r2SCAN+rVV10 run on tetragonal Yb2KCsP2 [P4mm, no. 99] finished: shear modulus = 9.8 GPa, Young's modulus = 26.0 GPa, Poisson ratio = 0.33, density = 5.04 g/cm³, hydrostatic bulk modulus = 25.8 GPa, universal anisotropy index = 3.6
r2SCAN run on tetragonal SnAlV6 [P4/mmm, no. 123] finished: shear modulus = 68 GPa, Young's modulus = 174 GPa
r2SCAN+rVV10 run on triclinic C40H24F4N2O8Rh2 [P-1, no. 2] finished: shear modulus = 4.4 GPa, Young's modulus = 11.6 GPa, Poisson ratio = 0.31, density = 1.66 g/cm³, hydrostatic bulk modulus = 9.6 GPa, universal anisotropy index = 4.1
r2SCAN run on monoclinic IrNiCa2O6 [P21/c, no. 14] finished: shear modulus = 70 GPa, Young's modulus = 182 GPa
r2SCAN run on rhombohedral Cu3Se2 [R32, no. 155] finished: shear modulus = 19.9 GPa, Young's modulus = 54.8 GPa, Poisson ratio = 0.38, density = 6.88 g/cm³, hydrostatic bulk modulus = 73.1 GPa [lab value: Cu3Se2 (umangite, tetragonal, P-421m): density 6.604 g/cm³ (298 K, natural mineral)]
r2SCAN+rVV10 run on tetragonal SnIn2Se [I-42d, no. 122] finished: shear modulus = 17 GPa, Young's modulus = 45 GPa
r2SCAN run on W9Re [R-3m] finished: shear modulus = 164 GPa, Young's modulus = 420 GPa
r2SCAN run on tetragonal ZnCd4O5 [I4, no. 79] finished: shear modulus = 52.2 GPa, Young's modulus = 140 GPa, Poisson ratio = 0.34, density = 7.96 g/cm³, hydrostatic bulk modulus = 144 GPa, universal anisotropy index = 0.16